Calculated properties

Compound  Space group  Method  Result
CaNi6In6  Immm  r2SCAN meta-GGA  mean Bader charge (Ca) 1.31 e; mean Bader charge (Ni) -0.38 e; mean Bader charge (In) 0.16 e
Bi5La6Sb  C2/m, #12  r²SCAN+rVV10  nearest neighbours (La–Sb) 3.28 Å; nearest neighbours (La–Bi) 3.30 Å
AuMgTlSe2  P2/c, #13  r²SCAN+rVV10 shifted to the HSE06 gap  calculated onset above band gap 0.43 eV; onset of direct absorption at 10 per μm 2.99 eV; direct absorption at 589 nm 0.00 per μm; efficiency of an ideal solar cell 0.5 μm thick by direct absorption 12.1 %
SnTlPt6  P4/mmm, #123  r2SCAN meta-GGA  permittivity at 633 nm (ε1) 1.8; permittivity at 633 nm (ε2) 43